Formula & Space group & Functional & Result \\
\hline
SnBaS$_{2}$ & R$\bar{3}$m, #166 & PET-OMat-S (machine-learned potential) & volume of the unit cell (hexagonal axes, 12 atoms) 354.1 Å³; volume per atom 29.50 Å³ \\
Sc2Ru5AlSi2 & P4/mbm & r²SCAN & volume of the unit cell 295.4 Å³; number of atoms in the cell 20; volume per atom 14.77 Å³ \\
KNaNb$_{2}$O$_{6}$ (potassium sodium niobate) & P4/mmm, #123 & PBEsol & volume of the unit cell (10 atoms) 124.7 Å³ \\
Au$_{8}$TaSc & P4/m, #83 & SG4 & volume of the unit cell (Z = 1) 169.7 Å³ \\
Na$_{2}$AsPS$_{4}$ & P1, #1 & PBEsol & volume of the unit cell (8 atoms) 180.4 Å³ \\
ZnHgTe$_{2}$ & P3m1, #156 & MACE-MPA-0 (machine-learned potential) & volume of the unit cell 133.0 Å³; number of atoms in the cell 4 \\
TiRuNiAl & F-43m & PBEsol & volume of the unit cell (Z = 4) 209.2 Å³ \\
SnCd$_{4}$SiO$_{8}$ & F$\bar{4}$3m, #216 & SevenNet-l3i5 (machine-learned potential) & volume of the unit cell 751.1 Å³; number of formula units Z 4 \\